Simulation summary

We ran r2SCAN meta-GGA on Ba2Pd3ZnGe4 (P-4m2) and found that its shortest Pd–Ge distance is 2.57 Å, its shortest Zn–Ge distance is 2.61 Å and its shortest Ba–Ge distance is 3.44 Å.

When HfTiZn (P4/mmm) is calculated with r2SCAN meta-GGA, the shortest Ti–Zn distance is 2.76 Å and the shortest Hf–Zn distance is 2.88 Å.